r2SCAN predicts that LaGa2Sn (space group P4/mmm) has an unscreened plasma frequency of 6.57 eV, an rms Fermi velocity ⟨v_F²⟩^(1/2) of 8.44 ×10⁵ m/s, a figure of merit ρ<sub>0λ</sub> of 10.4 ×10⁻¹⁶ Ω m², a minimum unscreened plasma frequency of 6.46 eV, a plasma frequency along the direction where it is highest of 6.78 eV and a resistivity–mean free path product along the best axis of 9.72 ×10⁻¹⁶ Ω m².